Simulation summary

Compound & Space group & Functional & Result \\
\hline
Ge2TeSe & R3m & rev-vdW-DF2 & density 5.75 g/cm³; energy above competing phases 18 meV/atom \\
TaNbC & #156 & PBEsol & resistivity at 300 K 21 μΩ cm \\